First-principles data

When ZrSe2S (space group P21/m) is calculated with r2SCAN+rVV10, the cell volume (Z = 2) is 182.0 Å³.

We ran PBE+D3 on InGaSeTe (space group P-6m2) and found that its cell volume (8 atoms) is 246.9 Å³.

When SnVZrSe6 (space group Cm) is calculated with rVV10, the cell volume (Z = 2) is 446.6 Å³.

When ZrTiCrN3 (space group Imm2) is calculated with DFT (PBE), the cell volume is 123.9 Å³ and the number of atoms in the cell is 12.

When Zr5In2Te8 (space group C2/m) is calculated with r2SCAN+rVV10, the cell volume is 865.2 Å³, the number of atoms in the cell is 30 and the volume per atom is 28.84 Å³.

When CuAl (space group P21/m) is calculated with DFT (PBEsol), the cell volume (Z = 4) is 107.9 Å³.

We ran DFT (PBEsol) on TaLiO3 (space group C2/m) and found that its cell volume (Z = 4) is 238.8 Å³.

We ran r2SCAN+D3(BJ) on C6H14N2 (space group P21/c) and found that its cell volume is 331.7 Å³ and its number of atoms in the cell is 44.

When InHgKBr6 (space group P312) is calculated with PET-OMat-S+D3(BJ) (machine-learned potential), the cell volume is 306.9 Å³, the number of atoms in the cell is 9 and the volume per atom is 34.10 Å³.

We ran BEEF-vdW on Pd6Ag7Hg (space group C2) and found that its cell volume is 489.4 Å³ and its number of atoms in the cell is 28.

We ran r2SCAN meta-GGA on NpLi2K2O4 (space group C2/m) and found that its cell volume (18 atoms) is 257.9 Å³ and its volume per atom is 14.33 Å³.

When ordered Ba0.5Ca0.5AgTeF (space group P4mm) is calculated with r2SCAN meta-GGA, the cell volume is 184.1 Å³ and the number of atoms in the cell is 8.

We ran PBEsol+U on TiO2 (space group P42/nmc) and found that its cell volume (6 atoms) is 58.44 Å³.

We ran MACE-MPA-0 (machine-learned potential) on CsNa2H3 (space group Immm) and found that its cell volume is 233.9 Å³, its number of formula units Z is 2 and its volume per atom is 19.49 Å³.

When antifluorite Mg2Sn (space group Fm-3m) is calculated with r2SCAN+rVV10, the cell volume (Z = 4) is 307.8 Å³.

When cubic SrTiO3 (space group Pm-3m) is calculated with DFT-LDA, the cell volume is 57.57 Å³, the number of atoms in the cell is 5 and the volume per atom is 11.51 Å³.